Simulation summary

SevenNet-0 (machine-learned potential) run on BaSr3Co2Pd2N2 (Fmmm) finished: cell volume V = 870.0 Å³, number of atoms in the cell = 40
SevenNet-l3i5 (machine-learned potential) run on KPbF3 (Pm-3m) finished: volume of the unit cell = 113.5 Å³, number of formula units Z = 1
DFT (PBEsol) run on Cu3Au-type ZrIr3 finished: unit cell volume = 60.75 Å³, number of formula units Z = 1, volume per atom = 15.19 Å³
HSE06+D3 run on KInS2 (C2/c) finished: conventional cell volume = 1711 Å³, number of formula units Z = 16
r²SCAN+rVV10 run on HfZrS2Se2 (P3m1) finished: volume of the unit cell = 144.0 Å³, number of formula units Z = 1, volume per atom = 24.00 Å³
r²SCAN+U run on Tl2MnCrCl6 (P2_1/c) finished: cell volume (Z = 2) = 507.2 Å³
DFT (PBEsol) run on YSc2Al2N5 (Immm) finished: cell volume = 218.1 Å³, number of formula units Z = 2
r2SCAN meta-GGA run on ZrNbN2 (Imma) finished: unit-cell volume (32 atoms) = 363.9 Å³, volume per atom = 11.37 Å³
r2SCAN meta-GGA run on ScTaC (Imma) finished: unit cell volume = 369.1 Å³, number of formula units Z = 8
r2SCAN meta-GGA run on Fe2CrSe4 (P-1) finished: volume of the unit cell = 137.8 Å³, number of atoms in the cell = 7, volume per atom = 19.69 Å³
RPBE+D4 run on Mg2ZnO3 (P-3m1) finished: unit cell volume (6 atoms) = 57.74 Å³, volume per atom = 9.624 Å³
PET-OMat-S (machine-learned potential) run on La2CrGa6 (Fm-3m) (remark: not the ground state) finished: cell volume V (Z = 4) = 730.6 Å³, volume per atom = 20.29 Å³
r²SCAN+rVV10 run on SrCa3O4 (Pm-3m) finished: unit-cell volume = 116.6 Å³, number of formula units Z = 1, volume per atom = 14.58 Å³
SevenNet-0 (machine-learned potential) run on ordered Al0.5In0.5P (P-4m2) finished: cell volume = 93.81 Å³, number of atoms in the cell = 4, volume per atom = 23.45 Å³
r2SCAN meta-GGA run on Cs2YCuSb2 (P-4m2) finished: cell volume V = 220.1 Å³, number of atoms in the cell = 6
DFT (PBEsol) run on Mg2ZnTe3 (P-3m1) finished: unit-cell volume (6 atoms) = 148.5 Å³, volume per atom = 24.75 Å³
r2SCAN meta-GGA run on KF2 (R-3m) finished: unit-cell volume (hexagonal axes, Z = 6) = 377.7 Å³
r2SCAN meta-GGA run on tetragonal PbTiO3 (P4mm) finished: unit cell volume (5 atoms) = 66.22 Å³, volume per atom = 13.24 Å³
GFN1-xTB (tight binding) run on SiC (Cm) finished: volume of the unit cell = 190.6 Å³, number of formula units Z = 8, volume per atom = 11.91 Å³
MACE-MPA-0+D3(BJ) (machine-learned potential) run on HfSnO4 (I41/amd) finished: volume of the conventional unit cell = 317.2 Å³, number of formula units Z = 4
r²SCAN+rVV10 run on CsYZnTe3 (Cmcm) finished: volume of the conventional unit cell (Z = 4) = 853.7 Å³
r²SCAN+rVV10 run on TaSbO4 (C2/c) finished: cell volume = 320.4 Å³, number of atoms in the cell = 24
DFT (PBE) run on Mn3GeN (Cmcm) finished: unit cell volume = 466.4 Å³, number of formula units Z = 8, volume per atom = 11.66 Å³
r2SCAN meta-GGA run on Sc4MoWN8 (F222) finished: cell volume = 721.5 Å³, number of atoms in the cell = 56, volume per atom = 12.88 Å³